DFT results

HSE06 gives La6CoO12 [R-3] a cell volume V (hexagonal axes) of 888.3 Å³ and a number of atoms in the cell of 57.
PBEsol gives low-temperature orthorhombic La$_2$CuO$_4$ a cell volume V of 373.7 Å³ and a number of formula units Z of 4.
vdW-DF3-opt2 gives ordered Ba$_{0.125}$Ca$_{0.875}$BrF [Pmm2, #25] a cell volume V of 488.6 Å³ and a number of atoms in the cell of 24.
r2SCAN+rVV10 gives Cs$_2$Cu$_2$Cl$_5$ [P4/mmm, #123] a cell volume V of 235.3 Å³ and a number of formula units Z of 1.
r2SCAN+U gives Ba4CeMn3O12 [R-3m, no. 166] a cell volume V (hexagonal axes, 60 atoms) of 842.4 Å³ and a volume per atom of 14.04 Å³.
r2SCAN gives Pd$_3$AuZn$_8$ [C2/m, #12] a cell volume V (Z = 2) of 341.8 Å³.
r2SCAN gives MgSbF$_5$ [P2$_1$/c, #14] a cell volume V (Z = 4) of 383.6 Å³.
r2SCAN predicts that Sc$_5$SbS$_4$ [Immm, #71] has a cell volume V (20 atoms) of 385.0 Å³ and a volume per atom of 19.25 Å³.